r²SCAN+U run on tetragonal Ba2MnO4 (I4/mmm) finished: vibrational entropy (50 K) = 11.9 J/(mol K), vibrational entropy (100 K) = 45.5 J/(mol K), vibrational entropy (200 K) = 113.4 J/(mol K), vibrational entropy (298 K) = 168.0 J/(mol K), vibrational entropy (600 K) = 278.6 J/(mol K), vibrational entropy (1000 K) = 365.4 J/(mol K)
r²SCAN+rVV10 run on Na4Y3PaSe8 (R-3m) finished: energy above hull = 25 meV/atom, cohesive energy = 4.73 eV/atom, states at Fermi level = 0.33 per eV per atom, unenhanced Sommerfeld coefficient = 12.5 mJ/(mol K²), density = 5.00 g/cm³, formation energy with spin-orbit coupling = -1.852 eV/atom
PBEsol+DMFT run on tetragonal Zr3Mn2Zn(110) (P4/mmm), thickness t = 6.8 Å finished: electronic heat capacity coefficient γ = 61.26 mJ/(mol K²)
harmonic phonons (r²SCAN+U, with PBEsol+U's Born charges) run on monoclinic CuHgMn2O6 (C2/m) finished: vibrational entropy at 298 K by r2SCAN+U = 183 J/(mol K), harmonic heat capacity at 298 K by r2SCAN+U = 183 J/(mol K), lowest phonon among the waves that double the cell (negative if imaginary) by r2SCAN+U = 18 cm⁻¹, ratio of the lowest phonon gap's upper edge to its lower (1 if there is no gap) by r2SCAN+U = 1, highest phonon at Γ without the LO shift by r2SCAN+U = 693 cm⁻¹, most imaginary phonon (negative, or 0 if there is none) by r2SCAN+U = 0 cm⁻¹
r²SCAN run on Cu3MnSe4 (I-42m) finished: isochoric heat capacity (50 K) = 75.2 J/(mol K), isochoric heat capacity (100 K) = 137.6 J/(mol K), isochoric heat capacity (200 K) = 179.2 J/(mol K), isochoric heat capacity (298 K) = 190.4 J/(mol K), isochoric heat capacity (600 K) = 196.8 J/(mol K), isochoric heat capacity (1000 K) = 198.4 J/(mol K)
r²SCAN run on cubic Rh2ZnGe (Fm-3m) finished: energy above hull = 49 meV/atom, cohesive energy = 4.58 eV/atom, states at Fermi level = 0.35 per eV per atom, unenhanced Sommerfeld coefficient = 3.24 mJ/(mol K²), density = 10.6 g/cm³
PBEsol+DMFT run on NbRh5, (100) surface slab, ~8 Å thick finished: electronic heat capacity coefficient γ = 22.350 mJ/(mol K²)
r²SCAN run on cubic MgV4S8 (F-43m) finished: vibrational entropy (50 K) = 16 J/(mol K), vibrational entropy (100 K) = 72 J/(mol K), vibrational entropy (200 K) = 205 J/(mol K), vibrational entropy (298 K) = 311 J/(mol K), vibrational entropy (600 K) = 523 J/(mol K), vibrational entropy (1000 K) = 684 J/(mol K)
r²SCAN run on trigonal Ti4Pd3Zn2 (P-3m1) finished: energy above hull = 89 meV/atom, cohesive energy = 4.19 eV/atom, states at Fermi level = 0.50 per eV per atom, unenhanced Sommerfeld coefficient = 10.53 mJ/(mol K²), density = 7.66 g/cm³
PBEsol+DMFT run on rutile MoO2 (P42/mnm), (101) surface, 5.2 Å film finished: electronic heat capacity coefficient γ = 1.806 mJ/(mol K²)
PBEsol+DMFT run on δ-MoC finished: electronic heat capacity coefficient γ = 3.056 mJ/(mol K²); vs observed: MoC (phase not stated): Sommerfeld coefficient = 4.4 mJ/(mol K²) (nearly stoichiometric, composition closest to 1:1)
PBEsol+DMFT run on La2Rh5B4 (Fmmm) finished: electronic heat capacity coefficient γ = 11.21 mJ/(mol K²)